NbFe4Ga (space group F-43m)
functional: r2SCAN meta-GGA
closest Fe–Fe contact distance: 2.39 Å
Fe–Ga nearest-neighbor distance: 2.82 Å
Nb–Fe nearest-neighbor distance: 2.82 Å

H4O12S3Sr (space group No. 2)
functional: r²SCAN+rVV10
H–O nearest-neighbor distance: 1.00 Å
S–O nearest-neighbor distance: 1.43 Å
Sr–O nearest-neighbor distance: 2.47 Å

C8H10N2O7S (space group No. 2)
functional: r²SCAN+rVV10
H–O nearest-neighbor distance: 0.99 Å
H–N nearest-neighbor distance: 1.01 Å
C–H nearest-neighbor distance: 1.08 Å
C–O nearest-neighbor distance: 1.23 Å
closest C–C contact distance: 1.38 Å
O–S nearest-neighbor distance: 1.46 Å

RbTl2F3 (space group Pmc21)
functional: r²SCAN+rVV10
Tl–F nearest-neighbor distance: 2.38 Å
Rb–F nearest-neighbor distance: 2.78 Å